Calculated properties

r2SCAN+rVV10 gives orthorhombic ruthenium iridium oxide Ru2IrO7 (No. 52) a cell volume of 418.4 Å³ and a number of atoms in the cell of 40. PET-OMAD-S (machine-learned potential) predicts that Ge4Sn4Se3STe4 (Pm) has a cell volume (16 atoms) of 415.6 Å³. r2SCAN+rVV10 gives MgBeC (P4/nmm) a cell volume of 59.10 Å³ and a number of atoms in the cell of 6. PET-MAD-S 1.6 (machine-learned potential) predicts that spinel sodium wolframate has a cell volume of 745.7 Å³ and a number of formula units Z of 8. GAM predicts that orthorhombic barium metatitanate (No. 20) has a cell volume of 854.0 Å³ and a number of formula units Z of 12. LAK predicts that trigonal strontium aluminum germanide SrAl2Ge2 (No. 164) has a cell volume of 118.8 Å³ and a number of atoms in the cell of 5. DFT-r2SCAN gives trigonal aluminum rubidium sulfate (No. 164) a cell volume of 172.6 Å³, a number of formula units Z of 1 and a volume per atom of 14.38 Å³. DFT-r2SCAN predicts that monoclinic Ba1 Ge3 K4 O9 (No. 5) has a cell volume of 1177 Å³ and a number of atoms in the cell of 68. PET-MAD-S 1.6 (machine-learned potential) gives orthorhombic ordered NbAs0.5P0.5 (No. 44) a cell volume (8 atoms) of 134.1 Å³. vdW-DF3-opt1 predicts that orthorhombic Ag1 Br3 Cl3 Cs2 Pb1 (No. 42) has a cell volume of 1284 Å³ and a number of formula units Z of 4. SCAN+rVV10 predicts that rhombohedral rubidium cadmium phosphide Rb4CdP2 (No. 166) has a cell volume (hexagonal axes, 21 atoms) of 829.1 Å³. DFT-PBE predicts that hexagonal elemental tin (No. 194) has a cell volume of 293.9 Å³ and a number of atoms in the cell of 8. MACE-MPA-0 (machine-learned potential) predicts that SrCd2Si2 (P-3m1) has a cell volume of 131.8 Å³ and a number of formula units Z of 1. DFT-r2SCAN predicts that hexagonal thorium lead germanide Th5Pb3Ge (No. 193) has a cell volume (Z = 2) of 538.4 Å³. DFT-r2SCAN gives tetragonal molybdenum boride Mo3B2 (No. 127) a cell volume of 113.6 Å³ and a number of formula units Z of 2. DFT-PBEsol gives Zn3Ga (I4/mmm) a cell volume (Z = 2) of 119.3 Å³. r2SCAN+rVV10 predicts that tetragonal niobium lead telluride Nb6PbTe (No. 129) has a cell volume (16 atoms) of 334.9 Å³. DFT-PBEsol predicts that cubic zirconium disulphide (No. 227) has a cell volume of 1091 Å³ and a number of formula units Z of 16. PBE+D3(BJ) predicts that V3WS4Se4 (P-6m2) has a cell volume (12 atoms) of 217.1 Å³. MACE-MPA-0 (machine-learned potential) gives orthorhombic C2 Si2 Sn1 Zr1 (No. 44) a cell volume of 188.4 Å³ and a number of atoms in the cell of 12. DFT-r2SCAN gives tetragonal rubidium niobate (No. 99) a cell volume (Z = 1) of 81.07 Å³. DFT-PBEsol predicts that Sr3CaCl8 (I4/mmm) has a cell volume of 639.7 Å³ and a number of formula units Z of 2. DFT-r2SCAN gives orthorhombic lanthanum copper tin nitride LaCu2SnN (No. 63) a cell volume (20 atoms) of 351.6 Å³ and a volume per atom of 17.58 Å³. DFT-r2SCAN predicts that hexagonal Pb1 Rh1 Sc3 Si1 Y3 (No. 174) has a cell volume (Z = 1) of 216.3 Å³.